Q: What does DFT (r2SCAN) give for LiCe₂N₃ (Immm)?
A: The unit cell volume is 180.7 Å³, the number of formula units Z is 2 and the volume per atom is 15.06 Å³.

Q: What does DFT (PBEsol) give for PtPdTe2Se2 (Pc)?
A: The volume of the unit cell is 257.8 Å³, the number of atoms in the cell is 12 and the volume per atom is 21.49 Å³.

Q: What does r2SCAN+rVV10 give for Rb₂Te₃ (Pnma)?
A: The cell volume V is 799.4 Å³ and the number of atoms in the cell is 20.

Q: What does r2SCAN+rVV10 give for Rb₃BaMg₂Cl₉ (P3̄m1)?
A: The cell volume V is 443.0 Å³, the number of formula units Z is 1 and the volume per atom is 29.53 Å³.

Q: What does GFN1-xTB (tight binding) give for Ga3InN4 (Cm)?
A: The unit cell volume is 445.2 Å³, the number of formula units Z is 4 and the volume per atom is 13.91 Å³.

Task: estimate the DFT (r2SCAN) result for Ba2NbO2F5 (Cc).
Answer: unit cell volume 639.6 Å³ and number of formula units Z 4

Task: estimate the rev-vdW-DF2 result for LaYO₃ (P3m1).
Answer: unit cell volume 74.64 Å³ and number of formula units Z 1

Task: estimate the DFT (r2SCAN) result for YNbO₄ (I4₁/amd).
Answer: volume of the conventional unit cell 349.7 Å³, number of formula units Z 4 and volume per atom 14.57 Å³

Task: estimate the DFT (PBE) result for TaVS₅ (Pmm2).
Answer: unit cell volume (14 atoms) 423.8 Å³

Q: What does DFT (LDA) give for XeF₂ (I4/mmm)?
A: The unit cell volume (6 atoms) is 110.4 Å³ and the volume per atom is 18.41 Å³.

Q: What does MACE-MPA-0 (machine-learned potential) give for MoIr₂ (Cmcm)?
A: The cell volume is 176.4 Å³ and the number of formula units Z is 4.

Q: What does DFT (PBEsol) give for Cs3RbO4 (C2)?
A: The unit cell volume (16 atoms) is 392.5 Å³.

Q: What does DFT (r2SCAN) give for BaIr₄As₁₂ (Im3̄)?
A: The volume of the unit cell (34 atoms) is 646.0 Å³.

Task: estimate the DFT (r2SCAN) result for Cd₂BeSi₂O₇ (P4̄2₁m).
Answer: unit-cell volume (24 atoms) 267.4 Å³

Q: What does DFT (r2SCAN) give for Ca₃Rh₂Ga₉ (Immm)?
A: The volume of the conventional unit cell (Z = 2) is 507.4 Å³.

Q: What does DFT (r2SCAN) give for BaIrH₆ (R3̄m)?
A: The cell volume V (hexagonal axes) is 290.2 Å³ and the number of atoms in the cell is 24.

Q: What does DFT (r2SCAN) give for CaCu6In6 (Immm)?
A: The unit cell volume (Z = 2) is 456.0 Å³ and the volume per atom is 17.54 Å³.

Q: What does PBE+D3(BJ) give for GaAlSb₂ (P3m1)?
A: The conventional cell volume is 115.6 Å³, the number of formula units Z is 1 and the volume per atom is 28.90 Å³.

Task: estimate the DFT (r2SCAN) result for La₂PdAu₃Zn₄ (P4̄m2).
Answer: unit cell volume (Z = 1) 203.5 Å³

Q: What does PET-OMat-S (machine-learned potential) give for TiSe (P-6m2)?
A: The conventional cell volume (2 atoms) is 34.55 Å³ and the volume per atom is 17.28 Å³.

Task: estimate the PET-OMat-S (machine-learned potential) result for Pt₃Cd (Pm3̄m).
Answer: conventional cell volume 65.91 Å³, number of atoms in the cell 4 and volume per atom 16.48 Å³

Q: What does GFN1-xTB (tight binding) give for B₃N₂As (P3m1)?
A: The conventional cell volume (Z = 1) is 50.23 Å³.

Q: What does DFT (r2SCAN) give for Cs₃Sc₇Zr₃S₁₅ (Cm)?
A: The conventional cell volume (56 atoms) is 1374 Å³.

Task: estimate the hybrid DFT (HSE06) result for Rb5KO2Te (P4/mmm).
Answer: unit cell volume (Z = 1) 345.6 Å³ and volume per atom 38.40 Å³

Task: estimate the DFT (PBEsol) result for TaCuAl10 (R-3).
Answer: unit cell volume (hexagonal axes, 36 atoms) 566.0 Å³

Task: estimate the r2SCAN+rVV10 result for Sr2SnGeSe5 (Cmc21).
Answer: volume of the unit cell (Z = 4) 981.4 Å³

Task: estimate the DFT (PBE) result for Cu₂In₂STe₂Se (P1).
Answer: unit cell volume 216.9 Å³, number of formula units Z 1 and volume per atom 27.11 Å³

Task: estimate the MACE-MPA-0 (machine-learned potential) result for EuMg₂Sb₂ (P3̄m1).
Answer: volume of the conventional unit cell (5 atoms) 148.5 Å³

Q: What does hybrid DFT (HSE06) give for AcNbO₄ (Cc)?
A: The unit cell volume is 340.3 Å³, the number of formula units Z is 4 and the volume per atom is 14.18 Å³.

Task: estimate the DFT (PBE) result for Nb₂PSbS₂ (Cm).
Answer: cell volume V 233.3 Å³, number of formula units Z 2 and volume per atom 19.44 Å³

Task: estimate the MACE-MPA-0 (machine-learned potential) result for antiperovskite Sr₃PbO (Pm3̄m).
Answer: volume of the conventional unit cell 139.8 Å³ and number of atoms in the cell 5

Q: What does DFT (r2SCAN) give for HfTa₄N₄ (I4/m)?
A: The conventional cell volume is 211.8 Å³ and the number of formula units Z is 2.